DFT results

Formula & Space group & Method & Result \\
\hline
triclinic CsBiSn$_2$Br$_8$ & P-1 & r2SCAN+rVV10 & magnitude of C$_Q$(Bi) 144 MHz; highest nuclear quadrupole resonance frequency of bismuth 23.4 MHz; zz component of the Sn electric-field-gradient tensor in its principal axis system -13.3 ×10²¹ V/m²; quadrupole asymmetry parameter for tin 0.37 \\
rhombohedral CuMn$_3$O$_8$ & R-3m & r2SCAN+U & magnitude of C$_Q$(Mn) 25.6 MHz; highest nuclear quadrupole resonance frequency of manganese 6.98 MHz \\
BiCrSe2 & P21/m & r2SCAN+rVV10 & magnitude of C$_Q$(Cr) 2.51 MHz; highest nuclear quadrupole resonance frequency of chromium 1.30 MHz \\
Ba2CuMo2F14 & C2/c & r2SCAN+U & magnitude of C$_Q$(Cu) 73.3 MHz; highest nuclear quadrupole resonance frequency of copper 36.8 MHz; zz component of the Mo electric-field-gradient tensor in its principal axis system -10.8 ×10²¹ V/m²; quadrupole asymmetry parameter for molybdenum 0.48; magnitude of C$_Q$(Mo) 5.73 MHz; highest nuclear quadrupole resonance frequency of molybdenum 1.65 MHz \\
tetragonal Sr$_2$PdZn$_3$Sn$_4$ & P-4m2 & r²SCAN & magnitude of C$_Q$(Pd) 14.2 MHz; highest nuclear quadrupole resonance frequency of palladium 4.26 MHz \\
tetragonal LaRuGa & P4/nmm & r²SCAN & magnitude of C$_Q$(Ru) 127 MHz; highest nuclear quadrupole resonance frequency of ruthenium 38.0 MHz; zz component of the Ga electric-field-gradient tensor in its principal axis system -0.90 ×10²¹ V/m²; quadrupole asymmetry parameter for gallium 0.00; magnitude of C$_Q$(Ga) 3.72 MHz; highest nuclear quadrupole resonance frequency of gallium 1.86 MHz \\
orthorhombic Li$_2$CuF$_6$ & Pnnm & r²SCAN & magnitude of C$_Q$(Cu) 64.1 MHz; highest nuclear quadrupole resonance frequency of copper 32.1 MHz \\
Rb5LiNiSi2O8 & C2/c & r2SCAN+U & magnitude of C$_Q$(Ni) 93.1 MHz; highest nuclear quadrupole resonance frequency of nickel 46.5 MHz; zz component of the Si electric-field-gradient tensor in its principal axis system 2.62 ×10²¹ V/m²; quadrupole asymmetry parameter for silicon 0.28 \\
tetragonal LaGa$_2$Al$_2$ & I4/mmm & r²SCAN & magnitude of C$_Q$(Ga) 13.0 MHz; highest nuclear quadrupole resonance frequency of gallium 6.50 MHz; zz component of the Al electric-field-gradient tensor in its principal axis system -1.27 ×10²¹ V/m²; quadrupole asymmetry parameter for aluminum 0.00; magnitude of C$_Q$(Al) 4.51 MHz; highest nuclear quadrupole resonance frequency of aluminum 1.35 MHz \\
monoclinic ScZr$_2$Te$_4$ & C2/m & r2SCAN+rVV10 & magnitude of C$_Q$(Zr) 18.5 MHz; highest nuclear quadrupole resonance frequency of zirconium 5.49 MHz \\
tetragonal Zr$_3$NbRu$_2$ & P4/mmm & r²SCAN & magnitude of C$_Q$(Ru) 15.6 MHz; highest nuclear quadrupole resonance frequency of ruthenium 4.68 MHz \\
monoclinic LaMnZn$_{11}$ & C2/m & r²SCAN & magnitude of C$_Q$(Mn) 13.4 MHz; highest nuclear quadrupole resonance frequency of manganese 4.00 MHz \\
hexagonal KZnSeF & P6$_3$mc & r²SCAN & magnitude of C$_Q$(Zn) 1.15 MHz; highest nuclear quadrupole resonance frequency of zinc 0.346 MHz; zz component of the Se electric-field-gradient tensor in its principal axis system -14.9 ×10²¹ V/m²; quadrupole asymmetry parameter for selenium 0.00; zz component of the F electric-field-gradient tensor in its principal axis system 6.59 ×10²¹ V/m²; quadrupole asymmetry parameter for fluorine 0.00 \\
orthorhombic Sr$_2$CaS$_3$ & Immm & r2SCAN+rVV10 & magnitude of C$_Q$(Ca) 0.871 MHz; highest nuclear quadrupole resonance frequency of calcium 0.180 MHz \\
tetragonal Ti$_2$PdAu & P4/mmm & r²SCAN & magnitude of C$_Q$(Pd) 37.3 MHz; highest nuclear quadrupole resonance frequency of palladium 11.2 MHz \\
hexagonal Nb$_2$PdGa$_3$ & P6$_3$/mmc & r²SCAN & magnitude of C$_Q$(Pd) 72.1 MHz; highest nuclear quadrupole resonance frequency of palladium 21.6 MHz; zz component of the Ga electric-field-gradient tensor in its principal axis system -5.21 ×10²¹ V/m²; quadrupole asymmetry parameter for gallium 0.84; magnitude of C$_Q$(Ga) 21.5 MHz; highest nuclear quadrupole resonance frequency of gallium 12.0 MHz \\
tetragonal Zr$_2$NbSn & P4/mmm & r²SCAN & magnitude of C$_Q$(Nb) 56.3 MHz; highest nuclear quadrupole resonance frequency of niobium 9.39 MHz; zz component of the Sn electric-field-gradient tensor in its principal axis system -5.57 ×10²¹ V/m²; quadrupole asymmetry parameter for tin 0.00 \\
monoclinic SrMgUO$_5$ & C2/c & r²SCAN & magnitude of C$_Q$(Mg) 5.78 MHz; highest nuclear quadrupole resonance frequency of magnesium 1.71 MHz; zz component of the U electric-field-gradient tensor in its principal axis system -27.9 ×10²¹ V/m²; quadrupole asymmetry parameter for uranium 0.63 \\
tetragonal LaRuAl$_4$Ge$_2$ & P4/mmm & r²SCAN & magnitude of C$_Q$(Ru) 12.5 MHz; highest nuclear quadrupole resonance frequency of ruthenium 3.76 MHz; zz component of the Al electric-field-gradient tensor in its principal axis system -3.10 ×10²¹ V/m²; quadrupole asymmetry parameter for aluminum 0.93; magnitude of C$_Q$(Al) 11.0 MHz; highest nuclear quadrupole resonance frequency of aluminum 2.93 MHz \\
tetragonal Ba$_2$MgAu$_3$In$_4$ & P-4m2 & r²SCAN & magnitude of C$_Q$(Mg) 3.86 MHz; highest nuclear quadrupole resonance frequency of magnesium 1.16 MHz \\
orthorhombic Zn$_2$(AsO$_4$)(OH) & Pnnm & r²SCAN & magnitude of C$_Q$(As) 13.5 MHz; highest nuclear quadrupole resonance frequency of arsenic 7.79 MHz \\
rhombohedral Mg$_2$Au$_4$ZnGe & R-3m & r²SCAN & magnitude of C$_Q$(Zn) 0.354 MHz; highest nuclear quadrupole resonance frequency of zinc 0.106 MHz; zz component of the Ge electric-field-gradient tensor in its principal axis system 0.95 ×10²¹ V/m²; quadrupole asymmetry parameter for germanium 0.00; magnitude of C$_Q$(Ge) 4.49 MHz; highest nuclear quadrupole resonance frequency of germanium 0.748 MHz \\
ScFe2In & Pmma & r²SCAN & magnitude of C$_Q$(In) 119 MHz; highest nuclear quadrupole resonance frequency of indium 19.7 MHz \\
tetragonal Ba$_2$ZnS$_2$F$_2$ & P-4m2 & r²SCAN & magnitude of C$_Q$(Zn) 7.72 MHz; highest nuclear quadrupole resonance frequency of zinc 2.32 MHz; zz component of the S electric-field-gradient tensor in its principal axis system 9.29 ×10²¹ V/m²; quadrupole asymmetry parameter for sulfur 0.98; magnitude of C$_Q$(S) 15.6 MHz; highest nuclear quadrupole resonance frequency of sulfur 8.95 MHz \\